Task: estimate the PBE result for RhCo2 [P-3m1].
Answer: M_tot 3.51 μB per formula unit

Q: What does r2SCAN+rVV10 give for Sn5O8 [Pca21]?
A: The magnetic moment is 0.00 μB per formula unit.

Q: What does r2SCAN give for SiSeS [I-42d]?
A: The net moment per formula unit is 0.00 μB.

Q: What does PBEsol give for Co7Pd2 [P-62m] (remark: another spin order may be lower)?
A: The magnetic moment per formula unit is 12.53 μB.

Q: What does LDA give for HfVSnS6 [Cm] (remark: another spin order may be lower)?
A: The M_tot is 0.85 μB per formula unit.

Task: estimate the r2SCAN+U result for Ba2MoO4 [Immm] (remark: the magnetic order is undecided).
Answer: total magnetic moment 0.00 μB per formula unit

Q: What does HSEsol give for PbCd23Be6Se30 [P1]?
A: The net magnetic moment is 0.00 μB/formula unit.

Task: estimate the r2SCAN+rVV10 result for Ag2TeS [Cmc2_1].
Answer: total spin moment per formula unit 0.00 μB

Q: What does HSE06 give for Zn4AsS2Cl [I-4]?
A: The magnetic moment is 0.00 μB per formula unit.

Task: estimate the r2SCAN result for EuCu2Al3 [P6/mmm] (remark: other calculations of this phase find no net moment).
Answer: net magnetic moment 6.82 μB/formula unit

Q: What does r2SCAN+U+rVV10 give for double perovskite Cs2NaFeCl6 [Fm-3m]?
A: The total magnetic moment is 0.00 μB/formula unit.

Task: estimate the r2SCAN result for AgCuO2 [P6_3/mmc].
Answer: total spin moment per formula unit 0.00 μB

Q: What does r2SCAN give for SrRh4Si3 [P4/mmm]?
A: The total spin moment per formula unit is 0.00 μB.

Q: What does r2SCAN give for Tl2AgCu2F7 [I4/mmm]?
A: The net moment is 0.00 μB/formula unit.

Task: estimate the AM05 result for MgVO3 [Cmcm] (remark: other calculations of this phase find no net moment).
Answer: total magnetic moment 1.0 μB/formula unit

Q: What does r2SCAN give for Li7MgScHf6N12 [C2]?
A: The total spin moment per formula unit is 0.00 μB.

Q: What does r2SCAN give for TiMn2O6 [P-31m] (remark: not the ground state)?
A: The total spin moment is 6.00 μB/formula unit.

Q: What does rev-vdW-DF2 give for Zr2VSe6 [R-3] (remark: another spin order may be lower)?
A: The magnetic moment is 1.14 μB/formula unit.

Task: estimate the r2SCAN result for TlPt2Se3 [P6_3mc].
Answer: magnetic moment 0.00 μB/formula unit

Task: estimate the PBEsol result for Ni2RhCo [Fm-3m] (remark: another spin order may be lower).
Answer: magnetic moment 3.67 μB/formula unit

Task: estimate the r2SCAN result for Mg3Pt17Ga4 [I4/mmm].
Answer: total spin moment 0.00 μB per formula unit

Task: estimate the PBE result for CsSn2IrS6 [C2/m].
Answer: magnetic moment per formula unit 0.00 μB

Q: What does revPBE give for CoZnTe2 [P-4m2]?
A: The total magnetic moment per formula unit is 0.00 μB.

Task: estimate the r2SCAN result for Nb3Os2Ir3 [P4_2/n].
Answer: magnetic moment 0.00 μB/formula unit

Q: What does PBE+U give for Fe4O5 [Cmcm] (remark: in its own antiferromagnetic order)?
A: The net moment per formula unit is 0.00 μB.

Task: estimate the r2SCAN result for Na2Fe(SO4)2 [C2/c].
Answer: magnetic moment 0.00 μB/formula unit

Task: estimate the rVV10 result for RhCo6Pt [P-6m2].
Answer: net magnetic moment per f.u. 11.20 μB

Task: estimate the r2SCAN result for LiSm2YTe5 [Fddd] (remark: 4f moments left out).
Answer: total magnetic moment 0.00 μB/formula unit

Q: What does PBE give for CoAg [R-3m] (remark: another spin order may be lower)?
A: The net magnetic moment per f.u. is 1.81 μB.

Q: What does r2SCAN give for Zr3Co3Tl [Cmcm]?
A: The magnetic moment is 0.00 μB/formula unit.

Q: What does r2SCAN+rVV10 give for K2OsI6 [P4/mnc]?
A: The magnetic moment is 0.00 μB/formula unit.

Q: What does r2SCAN give for CuMnVF6 [P4_2nm] (remark: another spin order may be lower)?
A: The net moment per formula unit is 7.18 μB.